Task: estimate the r²SCAN result for intermetallic PdAgZn4 [C2/m].
Answer: occupation n_4d per Pd atom 9.6, normalized first moment of the occupied Pd 4d projected density of states about E_F -3.31 eV, occupation n_4d per Ag atom 9.9, normalized first moment of the occupied Ag 4d projected density of states about E_F -5.49 eV, occupation n_3d per Zn atom 10 and normalized first moment of the occupied Zn 3d projected density of states about E_F -7.76 eV

Task: estimate the EAM (force field) result for Ni6Cu5Al [Immm].
Answer: lowest q = 0 optical phonon frequency ν_opt (minus sign if imaginary) 108.5 1/cm

Q: What does GW (G0W0 from HSE06) give for ordered In0.25Al0.75Sb [P-43m] (at 3 GPa)?
A: The calculated band gap is 1.59 eV.

Task: estimate the r²SCAN result for intermetallic Pd2AgBi [Fm-3m].
Answer: interband contribution to ε_2 at 0.5 eV 29, interband contribution to ε_2 at 0.75 eV 38, interband contribution to ε_2 at 1 eV 21, interband contribution to ε_2 at 1.25 eV 15, interband contribution to ε_2 at 1.5 eV 12 and interband contribution to ε_2 at 2 eV 10